Formula & Symmetry & Method & Result \\
\hline
cubic YZrMo$_{4}$ & F$\bar{4}$3m, no. 216 & r²SCAN & Y 4d PDOS at E$_{F}$ (states/eV/Y atom) 0.48; Zr 4d PDOS at E$_{F}$ (states/eV/Zr atom) 0.86; Mo 4d PDOS at E$_{F}$ (states/eV/Mo atom) 0.60 \\
tetragonal Sr$_{2}$CuAu$_{4}$Al$_{3}$ & P$\bar{4}$m2, no. 115 & r²SCAN & Sr 4d PDOS at E$_{F}$ (states/eV/Sr atom) 0.55; Cu 3d PDOS at E$_{F}$ (states/eV/Cu atom) 0.10; Au 5d PDOS at E$_{F}$ (states/eV/Au atom) 0.096; Al 3p PDOS at E$_{F}$ (states/eV/Al atom) 0.73 \\
rhombohedral Mg$_{4}$Pd$_{2}$PtAg & R$\bar{3}$m, no. 166 & r²SCAN & Pd 4d PDOS at E$_{F}$ (states/eV/Pd atom) 0.16; Pt 5d PDOS at E$_{F}$ (states/eV/Pt atom) 0.21; Ag 4d PDOS at E$_{F}$ (states/eV/Ag atom) 0.039 \\
triclinic Fe$_{2}$Ni$_{4}$Al$_{27}$ & P1, no. 1 & r²SCAN & Fe 3d PDOS at E$_{F}$ (states/eV/Fe atom) 0.59; Ni 3d PDOS at E$_{F}$ (states/eV/Ni atom) 0.20; Al 3p PDOS at E$_{F}$ (states/eV/Al atom) 0.16 \\
Pd3Sb & I4/mmm & r²SCAN & Pd 4d PDOS at E$_{F}$ (states/eV/Pd atom) 0.17; Sb 5s PDOS at E$_{F}$ (states/eV/Sb atom) 0.066; Sb 5p PDOS at E$_{F}$ (states/eV/Sb atom) 0.24 \\
tetragonal FeRh$_{4}$Cu & P4/mmm, no. 123 & r²SCAN & Fe 3d PDOS at E$_{F}$ (states/eV/Fe atom) 0.61; Rh 4d PDOS at E$_{F}$ (states/eV/Rh atom) 1.58; Cu 3d PDOS at E$_{F}$ (states/eV/Cu atom) 0.48 \\
tetragonal Pd$_{12}$GaSn$_{3}$ & P4/mmm, no. 123 & r²SCAN & Pd 4d PDOS at E$_{F}$ (states/eV/Pd atom) 0.59; Ga 4s PDOS at E$_{F}$ (states/eV/Ga atom) 0.21; Ga 4p PDOS at E$_{F}$ (states/eV/Ga atom) 0.17; Sn 5s PDOS at E$_{F}$ (states/eV/Sn atom) 0.14; Sn 5p PDOS at E$_{F}$ (states/eV/Sn atom) 0.21 \\
orthorhombic La$_{2}$RuC$_{4}$ & Ibam, no. 72 & r²SCAN & La 5d PDOS at E$_{F}$ (states/eV/La atom) 0.21; La 4f PDOS at E$_{F}$ (states/eV/La atom) 0.028; Ru 4d PDOS at E$_{F}$ (states/eV/Ru atom) 0.22; C 2p PDOS at E$_{F}$ (states/eV/C atom) 0.070 \\
monoclinic K$_{2}$Zn$_{3}$SnAs$_{4}$ & Cm, no. 8 & r2SCAN+rVV10 & Zn 3d PDOS at E$_{F}$ (states/eV/Zn atom) 0.001; Sn 5s PDOS at E$_{F}$ (states/eV/Sn atom) 0.006; Sn 5p PDOS at E$_{F}$ (states/eV/Sn atom) 0.002; As 4s PDOS at E$_{F}$ (states/eV/As atom) 0.001; As 4p PDOS at E$_{F}$ (states/eV/As atom) 0.024 \\
Lu2Ir2O7 & Fd-3m & r²SCAN & Lu 5d PDOS at E$_{F}$ (states/eV/Lu atom) 0.030; Lu 4f PDOS at E$_{F}$ (states/eV/Lu atom) 0.002; Ir 5d PDOS at E$_{F}$ (states/eV/Ir atom) 0.87; O 2p PDOS at E$_{F}$ (states/eV/O atom) 0.11 \\
monoclinic KCoTaSe$_{3}$ & P2$_{1}$/m, no. 11 & r²SCAN & Co 3d PDOS at E$_{F}$ (states/eV/Co atom) 0.35; Ta 5d PDOS at E$_{F}$ (states/eV/Ta atom) 0.33; Se 4p PDOS at E$_{F}$ (states/eV/Se atom) 0.027 \\
tetragonal HoMn$_{2}$Si$_{2}$ & I4/mmm, no. 139 & r²SCAN & Ho 5d PDOS at E$_{F}$ (states/eV/Ho atom) 0.30; Mn 3d PDOS at E$_{F}$ (states/eV/Mn atom) 0.59; Si 3p PDOS at E$_{F}$ (states/eV/Si atom) 0.10 \\
monoclinic V$_{2}$CrAs$_{4}$ & C2/m, no. 12 & r²SCAN & V 3d PDOS at E$_{F}$ (states/eV/V atom) 0.81; Cr 3d PDOS at E$_{F}$ (states/eV/Cr atom) 0.48; As 4s PDOS at E$_{F}$ (states/eV/As atom) 0.020; As 4p PDOS at E$_{F}$ (states/eV/As atom) 0.17 \\
tetragonal Ta$_{5}$Mo$_{4}$Co & P4/mmm, no. 123 & r²SCAN & Ta 5d PDOS at E$_{F}$ (states/eV/Ta atom) 0.50; Mo 4d PDOS at E$_{F}$ (states/eV/Mo atom) 0.65; Co 3d PDOS at E$_{F}$ (states/eV/Co atom) 0.43 \\
pyrite-type RhO$_{2}$ & - & r²SCAN & Rh 4d PDOS at E$_{F}$ (states/eV/Rh atom) 0.48; O 2p PDOS at E$_{F}$ (states/eV/O atom) 0.25 \\
orthorhombic Mg$_{2}$Zn$_{2}$Ga & Immm, no. 71 & r²SCAN & Zn 3d PDOS at E$_{F}$ (states/eV/Zn atom) 0.007; Ga 4s PDOS at E$_{F}$ (states/eV/Ga atom) 0.026; Ga 4p PDOS at E$_{F}$ (states/eV/Ga atom) 0.28 \\
monoclinic Y$_{6}$SiTe$_{5}$ & C2/m, no. 12 & r2SCAN+rVV10 & Y 4d PDOS at E$_{F}$ (states/eV/Y atom) 0.83; Si 3p PDOS at E$_{F}$ (states/eV/Si atom) 0.051; Te 5s PDOS at E$_{F}$ (states/eV/Te atom) 0.004; Te 5p PDOS at E$_{F}$ (states/eV/Te atom) 0.069 \\
orthorhombic NpAm$_{2}$N$_{4}$ & Pbam, no. 55 & r²SCAN & Np 6d PDOS at E$_{F}$ (states/eV/Np atom) 0.009; Np 5f PDOS at E$_{F}$ (states/eV/Np atom) 0.20; Am 6d PDOS at E$_{F}$ (states/eV/Am atom) 0.053; Am 5f PDOS at E$_{F}$ (states/eV/Am atom) 0.66; N 2p PDOS at E$_{F}$ (states/eV/N atom) 0.047 \\
tetragonal ordered Mg$_{0.5}$Zn$_{0.5}$Au & P4/mmm, no. 123 & r²SCAN & Au 5d PDOS at E$_{F}$ (states/eV/Au atom) 0.048; Zn 3d PDOS at E$_{F}$ (states/eV/Zn atom) 0.004 \\
monoclinic Ba$_{8}$MgIn$_{2}$ & C2/m, no. 12 & r²SCAN & Ba 5d PDOS at E$_{F}$ (states/eV/Ba atom) 0.62; In 5s PDOS at E$_{F}$ (states/eV/In atom) 0.017; In 5p PDOS at E$_{F}$ (states/eV/In atom) 0.72 \\
La3Y4In4 & Immm & r²SCAN & La 5d PDOS at E$_{F}$ (states/eV/La atom) 0.69; La 4f PDOS at E$_{F}$ (states/eV/La atom) 0.075; Y 4d PDOS at E$_{F}$ (states/eV/Y atom) 0.83; In 5s PDOS at E$_{F}$ (states/eV/In atom) 0.018; In 5p PDOS at E$_{F}$ (states/eV/In atom) 0.23 \\
monoclinic Cs$_{5}$Pb$_{2}$S$_{4}$ & C2/m, no. 12 & r2SCAN+rVV10 & Pb 6s PDOS at E$_{F}$ (states/eV/Pb atom) 0.020; Pb 6p PDOS at E$_{F}$ (states/eV/Pb atom) 0.21; S 3p PDOS at E$_{F}$ (states/eV/S atom) 0.043 \\
tetragonal Ba$_{2}$AgZn$_{3}$Sb$_{4}$ & P$\bar{4}$m2, no. 115 & r2SCAN+rVV10 & Ba 5d PDOS at E$_{F}$ (states/eV/Ba atom) 0.16; Ag 4d PDOS at E$_{F}$ (states/eV/Ag atom) 0.015; Zn 3d PDOS at E$_{F}$ (states/eV/Zn atom) 0.007; Sb 5s PDOS at E$_{F}$ (states/eV/Sb atom) 0.021; Sb 5p PDOS at E$_{F}$ (states/eV/Sb atom) 0.30 \\
tetragonal La$_{2}$MnIr$_{4}$Ga$_{3}$ & P$\bar{4}$m2, no. 115 & r²SCAN & La 5d PDOS at E$_{F}$ (states/eV/La atom) 0.42; La 4f PDOS at E$_{F}$ (states/eV/La atom) 0.046; Mn 3d PDOS at E$_{F}$ (states/eV/Mn atom) 0.20; Ir 5d PDOS at E$_{F}$ (states/eV/Ir atom) 0.27; Ga 4s PDOS at E$_{F}$ (states/eV/Ga atom) 0.051; Ga 4p PDOS at E$_{F}$ (states/eV/Ga atom) 0.28 \\
MgMo6Te6 & C2/m & r2SCAN+rVV10 & Mo 4d PDOS at E$_{F}$ (states/eV/Mo atom) 0.26; Te 5s PDOS at E$_{F}$ (states/eV/Te atom) 0.001; Te 5p PDOS at E$_{F}$ (states/eV/Te atom) 0.063 \\
rhombohedral Sc$_{4}$Pt$_{3}$Ag & R$\bar{3}$m, no. 166 & r²SCAN & Sc 3d PDOS at E$_{F}$ (states/eV/Sc atom) 0.59; Pt 5d PDOS at E$_{F}$ (states/eV/Pt atom) 0.26; Ag 4d PDOS at E$_{F}$ (states/eV/Ag atom) 0.052 \\
orthorhombic CoGaGe & Pnma, no. 62 & r²SCAN & Co 3d PDOS at E$_{F}$ (states/eV/Co atom) 1.08; Ga 4s PDOS at E$_{F}$ (states/eV/Ga atom) 0.077; Ga 4p PDOS at E$_{F}$ (states/eV/Ga atom) 0.25; Ge 4s PDOS at E$_{F}$ (states/eV/Ge atom) 0.076; Ge 4p PDOS at E$_{F}$ (states/eV/Ge atom) 0.30 \\
monoclinic NiPdNbTe$_{3}$ & P2$_{1}$/m, no. 11 & r2SCAN+rVV10 & Ni 3d PDOS at E$_{F}$ (states/eV/Ni atom) 0.47; Pd 4d PDOS at E$_{F}$ (states/eV/Pd atom) 0.43; Nb 4d PDOS at E$_{F}$ (states/eV/Nb atom) 0.51; Te 5s PDOS at E$_{F}$ (states/eV/Te atom) 0.009; Te 5p PDOS at E$_{F}$ (states/eV/Te atom) 0.40 \\
MgFe6Ga6 & Immm & r²SCAN & Fe 3d PDOS at E$_{F}$ (states/eV/Fe atom) 0.52; Ga 4s PDOS at E$_{F}$ (states/eV/Ga atom) 0.029; Ga 4p PDOS at E$_{F}$ (states/eV/Ga atom) 0.24 \\
monoclinic Ca$_{3}$Pd$_{4}$Al$_{2}$ & C2/m, no. 12 & r²SCAN & Ca 3d PDOS at E$_{F}$ (states/eV/Ca atom) 0.30; Pd 4d PDOS at E$_{F}$ (states/eV/Pd atom) 0.17; Al 3p PDOS at E$_{F}$ (states/eV/Al atom) 0.71 \\
Ni5Pt2Cu & I4/mmm & r²SCAN & Ni 3d PDOS at E$_{F}$ (states/eV/Ni atom) 1.29; Pt 5d PDOS at E$_{F}$ (states/eV/Pt atom) 0.80; Cu 3d PDOS at E$_{F}$ (states/eV/Cu atom) 0.27 \\
SrCa2Ga3 & Cmmm & r²SCAN & Sr 4d PDOS at E$_{F}$ (states/eV/Sr atom) 0.38; Ca 3d PDOS at E$_{F}$ (states/eV/Ca atom) 0.30; Ga 4s PDOS at E$_{F}$ (states/eV/Ga atom) 0.040; Ga 4p PDOS at E$_{F}$ (states/eV/Ga atom) 0.54 \\